DFT results

* monoclinic V(BF₄)₂ (C2/m): r2SCAN+U+rVV10 minimum B–F interatomic distance 1.35 Å, minimum V–F interatomic distance 2.08 Å
* RhAu2Bi8 (C2/m): r2SCAN+rVV10 minimum Rh–Bi interatomic distance 2.76 Å, minimum Au–Bi interatomic distance 2.79 Å
* tetragonal Cs₂KPdF₆ (I4/mmm): r2SCAN meta-GGA minimum Pd–F interatomic distance 1.97 Å, minimum K–F interatomic distance 2.53 Å, minimum Cs–F interatomic distance 3.19 Å
* LiCoP3O9 (P212121): r2SCAN+U minimum P–O interatomic distance 1.48 Å, minimum Li–O interatomic distance 2.02 Å, minimum Co–O interatomic distance 2.07 Å
* tetragonal Y₄Ag₃Sn (I4/mmm): r2SCAN meta-GGA minimum Y–Ag interatomic distance 3.09 Å, minimum Y–Sn interatomic distance 3.21 Å
* NH4FeCl4 (I41/a): r2SCAN+U+rVV10 minimum N–H interatomic distance 1.03 Å, minimum Fe–Cl interatomic distance 2.21 Å
* orthorhombic Ta₃I₇ (Cmce): r2SCAN+rVV10 minimum Ta–I interatomic distance 2.80 Å
* triclinic C₁₄H₁₆F₃NO₂ (P1̄): r2SCAN+rVV10 minimum H–N interatomic distance 1.04 Å, minimum C–H interatomic distance 1.08 Å, minimum C–O interatomic distance 1.24 Å, closest C–C contact distance 1.33 Å, minimum C–F interatomic distance 1.34 Å
* tetragonal RaPa₂S₅ (I4/mcm): r2SCAN+rVV10 minimum Pa–S interatomic distance 2.71 Å, minimum Ra–S interatomic distance 3.37 Å
* ThAgPO (P4/nmm): r2SCAN meta-GGA minimum Th–O interatomic distance 2.40 Å, minimum Ag–P interatomic distance 2.67 Å
* Y4Al (I4/m): r2SCAN meta-GGA minimum Y–Al interatomic distance 3.12 Å
* orthorhombic Zr₂Ir (Pnma): r2SCAN meta-GGA minimum Zr–Ir interatomic distance 2.65 Å